DFT results

formula  space group  functional  result  measured
hexagonal LaPd2Al3  P6/mmm, #191  r2SCAN  strongest Raman line 117 cm-1  -
orthorhombic LuAlO3  Pnma, #62  r2SCAN  strongest Raman line 295 cm-1; strongest Raman line percent of area 14; strongest Raman line efficiency 12 ×10⁻⁹ per cm per sr; total Raman efficiency 83 ×10⁻⁹ per cm per sr; mean electronic permittivity 3.82  -
γ-MnP4  -  r2SCAN  strongest Raman line 374 cm-1; strongest Raman line percent of area 7; strongest Raman line efficiency 1400 ×10⁻⁹ per cm per sr; total Raman efficiency 19000 ×10⁻⁹ per cm per sr; mean electronic permittivity 16.89  -
orthorhombic ordered Sr0.5Ca0.5Al2O4  Imm2, #44  r2SCAN  strongest Raman line 502 cm-1; strongest Raman line percent of area 36; strongest Raman line efficiency 22 ×10⁻⁹ per cm per sr; total Raman efficiency 61 ×10⁻⁹ per cm per sr; mean electronic permittivity 2.84  -
tetragonal MgGaAlS4  I-4, #82  r2SCAN  strongest Raman line 214 cm-1; strongest Raman line percent of area 58; strongest Raman line efficiency 580 ×10⁻⁹ per cm per sr; total Raman efficiency 1000 ×10⁻⁹ per cm per sr; mean electronic permittivity 4.51  -
SrMg5Sb4  P-3m1  r2SCAN+rVV10 and r2SCAN  strongest Raman line 123 cm-1; strongest Raman line percent of area 46; strongest Raman line efficiency 2000 ×10⁻⁹ per cm per sr; total Raman efficiency 4300 ×10⁻⁹ per cm per sr; mean electronic permittivity 9.72  -
orthorhombic Sb2O3  Pccn, #56  r2SCAN  strongest Raman line 302 cm-1; strongest Raman line percent of area 37; strongest Raman line efficiency 900 ×10⁻⁹ per cm per sr; total Raman efficiency 2400 ×10⁻⁹ per cm per sr; mean electronic permittivity 4.77  -
orthorhombic LaTmO3  Pnma, #62  r2SCAN  strongest Raman line 370 cm-1; strongest Raman line percent of area 14; strongest Raman line efficiency 60 ×10⁻⁹ per cm per sr; total Raman efficiency 420 ×10⁻⁹ per cm per sr; mean electronic permittivity 4.26  -
rhombohedral Ga3O3(PO4)  R3m, #160  r2SCAN  strongest Raman line 365 cm-1; strongest Raman line percent of area 16; strongest Raman line efficiency 12 ×10⁻⁹ per cm per sr; total Raman efficiency 75 ×10⁻⁹ per cm per sr; mean electronic permittivity 3.21  -
zinc-blende GeSi  F-43m  r2SCAN  strongest Raman line 416 cm-1; strongest Raman line percent of area 100; strongest Raman line efficiency 11000 ×10⁻⁹ per cm per sr; total Raman efficiency 11000 ×10⁻⁹ per cm per sr; mean electronic permittivity 12.95  -
orthorhombic CaB5O7F3  Cmc21, #36  r2SCAN  strongest Raman line 106 cm-1; strongest Raman line percent of area 13; strongest Raman line efficiency 7.1 ×10⁻⁹ per cm per sr; total Raman efficiency 53 ×10⁻⁹ per cm per sr; mean electronic permittivity 2.36  -
triclinic Sr2V2O7  -  r2SCAN  strongest Raman line 924 cm-1; strongest Raman line percent of area 20; strongest Raman line efficiency 160 ×10⁻⁹ per cm per sr; total Raman efficiency 800 ×10⁻⁹ per cm per sr; mean electronic permittivity 3.42  -
orthorhombic BaTm2O4  Pnma, #62  r2SCAN  strongest Raman line 295 cm-1; mean electronic permittivity 3.99  -
tetragonal Ag2AlBSe4  I-4, #82  r2SCAN  strongest Raman line 183 cm-1; strongest Raman line percent of area 34; strongest Raman line efficiency 900 ×10⁻⁹ per cm per sr; total Raman efficiency 2700 ×10⁻⁹ per cm per sr; mean electronic permittivity 7.03  -
SiO2  I-42d  r2SCAN  strongest Raman line 333 cm-1; strongest Raman line percent of area 82; strongest Raman line efficiency 49 ×10⁻⁹ per cm per sr; total Raman efficiency 60 ×10⁻⁹ per cm per sr; mean electronic permittivity 2.15  SiO2 (phase not stated): electronic permittivity = 2.3 (from n squared)